First-principles data

We ran r2SCAN+rVV10 on CsDyZnTe₃ (space group Cmcm, No. 63) and found that its mean linear thermal expansion coefficient at 300 K within the full quasi-harmonic approximation (r2SCAN) is 22.3 10⁻⁶/K, its percentage of the positive CTE contribution offset by negative-Grüneisen modes at 300 K (r2SCAN) is 0.00 % and its adiabatic temperature change with pressure dT_ad/dP (300 K, r2SCAN with dispersion) is 15.51 K/GPa.

When Sc6Fe16Ga7 (space group Fm-3m) is calculated with r2SCAN, the mean linear thermal expansion coefficient at 300 K within the full quasi-harmonic approximation (r2SCAN) is 9.6 10⁻⁶/K, the percentage of the positive CTE contribution offset by negative-Grüneisen modes at 300 K (r2SCAN) is 7 % and the estimated high-T (∂P/∂T)_V from r2SCAN is 3.21 MPa/K.